1. CsNdS2 [R-3m]: r2SCAN and r2SCAN+rVV10 high-frequency dielectric constant 4.66, ionic contribution to the dielectric constant 7.72, optical refractive index 2.16, linear birefringence 0.177, reflectance R (hν < E_g) 0.135, electronic polarisability 16.2 Å³ per formula unit
2. Ba₃LaTa₃O₁₂ [R3m]: HSE high-frequency dielectric constant 4.42, optical refractive index 2.10, linear birefringence 0.063, reflectance R (hν < E_g) 0.126, electronic polarisability 33.6 Å³ per formula unit [lab value: Ba3LaTa3O12 (phase not stated): refractive index = 2.161 (at 589 nm, middle principal value)]